Formula & Space group & System & Theory & Remark & Result \\
\hline
Rb6GeBr8 & R-3 & - & r²SCAN+rVV10 & - & volume 37 Å³ per atom \\
HfZr4Ag & P4/mmm & - & PET-MAD-S 1.6 (machine-learned potential) & - & formation energy per atom 0.0 eV atom⁻¹ \\
chalcopyrite AlGaAs$_{2}$ & - & As$_{Ga}$, defect formation energy minimized over growth conditions & r²SCAN with HSE06 band edges & further charges may be stable & formation energy at the VBM for charge state +2 0.17 eV; formation energy at the VBM for charge state +1 0.58 eV; formation energy at the VBM for charge state 0 1.45 eV \\
TlPrSe2O8 & R-3 & - & DFT-r2SCAN & - & m$_{h}$* (ab plane) 5.0 mₑ; effective hole mass along the crystallographic c axis 16 mₑ \\
triclinic C$_{8}$H$_{14}$Cl$_{2}$N$_{2}$O$_{2}$Pd & P-1, #2 & - & r²SCAN+rVV10 & - & formation energy per atom -0.3 eV atom⁻¹ \\
Mo0.25W0.75Te2 on PtTeS & - & - & r²SCAN+rVV10 with HSE06 band edges & unreliable, as it has next to no gap; this method failed a lab check: barrier for holes & valence band offset (PtTeS relative to Mo$_{0.25}$W$_{0.75}$Te$_{2}$) -1.130 eV \\
scheelite-type ZnSrF$_{4}$ & - & Sr$_{Zn}$ & r²SCAN with HSE06 band edges & - & unpaired electron count at charge +1 1; unpaired electron count at charge 0 0.00 \\
ZrMoSi & Pnma & - & DFT-r2SCAN & - & free-carrier plasma energy without interband screening 3.03 eV; lowest principal unscreened plasma frequency 2.66 eV; lowest plasmon energy ħω_pl 19.77 eV; opaque-surface solar absorptance α$_{sol}$ 44 %; daylight transmission at 10 nm thickness 19 %; spectral extent of optical hyperbolicity 0.00 eV \\
monoclinic MoAmO$_{4}$ & C2/c, #15 & - & r²SCAN+U & - & calculated E$_{CBM}$ − E$_{VBM}$ in the gapped spin channel 3.80 eV \\
Ti4N3 & Cmmm & (110) surface, ending in half a plane of N over 2 Ti & DFT-r2SCAN & - & surface energy per unit area 2.8 J/m2 \\
Cu9Ti2O6(B2O5)2(BO3)2 & P-1 & - & DFT-r2SCAN & - & total magnetic moment per atom 0.0 μ_B/atom \\
C22H14F2 & P-1 & - & DFT-HSE06 & - & calculated VBM–CBM gap 3.8 eV \\
rhombohedral Lu$_{2}$NAs & R-3m, #166 & - & PET-OMat-S (machine-learned potential) & - & volume 18 Å³ per atom \\
tetragonal AlAu$_{3}$Pd$_{4}$ & I4/mmm, #139 & - & DFT (LDA) & - & volume 15 Å³ per atom \\
monoclinic V$_{3}$Mg$_{2}$O$_{8}$ (110) & C2/m, #12 & O termination above O and MgV, from the bulk band edges & DFT-HSE06 & - & surface electron affinity (EA) 4.7 eV \\
tetragonal Ca$_{4}$GeP$_{4}$ & P4$_{2}$/nmc, #137 & - & DFT-r2SCAN & - & conduction-band effective mass parallel to the ab plane 0.44 mₑ; electron effective mass along [001] 0.89 mₑ \\
monoclinic LaCs$_{3}$F$_{7}$ & Cm, #8 & - & r²SCAN shifted to the HSE06 gap & - & calculated E$_{onset}$ − E$_{g}$ 0.02 eV; E$_{onset}$ (direct absorption, α = 10/μm) 1.85 eV; 589 nm absorption coefficient due to k-conserving transitions 22 per μm; theoretical maximum power conversion efficiency of a 0.5 μm thick solar cell from direct absorption 22.9 % \\
tetragonal AlGa$_{2}$BAs$_{4}$ & P-42m, #111 & - & DFT-r2SCAN & - & unit cell dimension a 5.470 Å; unit-cell edge length c 5.428 Å \\
orthorhombic InCu$_{2}$Sr$_{2}$ (112) & Immm, #71 & - & DFT-r2SCAN & - & surface energy per unit area 0.7 J/m2 \\
rhombohedral Cr$_{2}$BaTl$_{2}$O$_{8}$ & R-3m, #166 & - & DFT-r2SCAN & - & m$_{h}$* (ab plane) 1.2 mₑ; effective hole mass along the crystallographic c axis 3.1 mₑ \\
monoclinic Be$_{2}$MgSeS$_{2}$ & Cc, #9 & +2.4% [001] uniaxial strain & CHGNet 0.3.0+D3(BJ) (machine-learned potential) & - & minimum optical phonon frequency ω$_{min}$ at the Γ point (imaginary modes negative) 74.91 cm-1 \\
monoclinic CuTlRbCl$_{5}$ & C2/c, #15 & - & DFT-HSE06 & - & calculated lowest direct bandgap 0.88 eV; calculated band gap with SOC 0.81 eV; calculated smallest same-k valence-to-conduction gap with SOC 0.88 eV \\
triclinic VBi$_{3}$O$_{7}$ & P-1, #2 & - & DFT-r2SCAN & - & elastic constant C$_{44}$ 34.0 GPa; elastic constant C$_{55}$ 23.8 GPa; elastic constant C$_{66}$ 31.0 GPa; elastic constant C$_{14}$ 10.3 GPa; elastic constant C$_{15}$ -10.3 GPa; elastic constant C$_{16}$ -5.4 GPa \\
orthorhombic AuGdBaTe$_{3}$ & Cmcm, #63 & - & r²SCAN+rVV10 & - & total magnetic moment per atom 0.0 μ_B/atom \\
monoclinic Ga$_{3}$Pd$_{2}$Ca$_{4}$ & C2/m, #12 & - & DFT-r2SCAN & - & density of states at the Fermi energy 0.44 per eV per atom \\
tetragonal Al$_{4}$GaNi$_{5}$ & P4/mmm, #123 & - & DFT-r2SCAN & - & Im ε$_{inter}$ at ħω = 3 eV 11; Im ε$_{inter}$ at ħω = 5 eV 8.3 \\
In7Br9 & Pa-3 & - & r²SCAN+rVV10 & - & bulk modulus 18 GPa \\
PbClF(001) [P4/nmm]/LiCoO2(10-14) [R-3m] interface & - & - & r²SCAN+rVV10 & - & ideal work of separation (W$_{sep}$) 0.46 J/m2; minimum atom–atom distance between film and substrate 2.43 Å; interfacial dipole -0.01 eV \\
AgCuAl2Te4 & I-4 & N on Te's site, in the growth that favours it most & r²SCAN+rVV10 with HSE06 band edges & - & formation energy at the VBM for charge state 0 3.35 eV; formation energy at the VBM for charge state -1 3.43 eV \\
orthorhombic HfInCuTe$_{3}$ & Pnma, #62 & - & r²SCAN+rVV10 & - & formation energy relative to the convex hull 74 meV/atom; energy of cohesion 4.06 eV atom⁻¹; mass density 7.35 g/cc; heat of formation with spin-orbit effects included -0.553 eV atom⁻¹ \\
hexagonal InSc$_{3}$N$_{2}$ & P6$_{3}$/mmc, #194 & - & DFT-r2SCAN & - & average linear CTE at 1000 K 10.0 ×10⁻⁶ K⁻¹; average linear CTE at 1300 K 10.1 ×10⁻⁶ K⁻¹ \\
MgWF6 & R-3 & - & r²SCAN+U and HSE06 & - & wavenumber of the highest-lying longitudinal polar phonon 665 cm-1 \\